First-principles data

Ba2PoMnO6 (space group Fm-3m), (110) surface, 5.8 Å film by hybrid DFT (HSE06) (remark: not the ground state) -> CBM depth below vacuum 2.9 eV
Ag2CdSiTe4 (space group I-42m), (112) surface, ending in 2 Te over Te, from the bulk band edges by hybrid DFT (HSE06) -> CBM depth below vacuum 4.5 eV
SnZnGe2O6 (space group C2/c), (010) surface, 10.2 Å film by MGGAC -> CBM depth below vacuum 4.0 eV
Ga2GeS (space group I-42d), (101) surface, ending in half a plane of Ga over S, Ga and S, from the bulk band edges by DFT (r2SCAN) -> CBM depth below vacuum 3.8 eV
ordered In0.5Ga0.5S0.5Se0.5, nanosheet, biaxial strain ε_∥ = +1.5% by WC -> CBM depth below vacuum 3.7 eV
V4MnSe8(111) surface (space group F-43m), terminated by Mn over Se, from the bulk band edges by hybrid DFT (HSE06) -> CBM depth below vacuum 5.2 eV
ordered CuIn0.5Al0.5S2(110) surface (space group I-4), terminated by S over CuAl, from the bulk band edges by DFT (r2SCAN) -> CBM depth below vacuum 4.3 eV
In2TeS2(001) surface (space group I4_1md), terminated by half a layer of In over 2 S, from the bulk band edges by hybrid DFT (HSE06) -> CBM depth below vacuum 4.0 eV
wurtzite BeO(10-10) surface (space group P6_3mc), terminated by BeO over BeO, from the bulk band edges by DFT (r2SCAN) -> CBM depth below vacuum -0.9 eV [experimental value: BeO (P63mc): surface electron affinity 1.5 eV]
Pb3CdSeTe3 (space group Amm2), (010) surface, 22.0 Å film by r2SCAN+rVV10 (remark: doubtful: the cell's symmetry or starting geometry may have kept it from a lower structure) -> CBM depth below vacuum 4.4 eV
double perovskite YBa2SbO6(100) surface, terminated by O over 2 Ba, from the bulk band edges by hybrid DFT (HSE06) -> CBM depth below vacuum -0.7 eV
Ba4GeBr4(010) surface (space group C2/m), slab thickness = 9.5 Å by DFT-PBEsol -> CBM depth below vacuum 2.0 eV
IrYO4(100) surface (space group P2_1/c), terminated by O over Y, O and IrO, from the bulk band edges by hybrid DFT (HSE06) -> CBM depth below vacuum 4.1 eV
Li2Rb2GeO4(101) surface (space group P-1), terminated by Li over 2 Rb, from the bulk band edges by DFT (r2SCAN) -> CBM depth below vacuum -0.1 eV
gunningite (ZnSO4·H2O), (010) facet, terminated by 2 O over 2 H, from the bulk band edges by DFT (r2SCAN) -> CBM depth below vacuum 3.3 eV
ZnGa2VO6 (space group C2/c), (110) surface, ending in O over O and V, from the bulk band edges by hybrid DFT (HSE06) -> CBM depth below vacuum 4.5 eV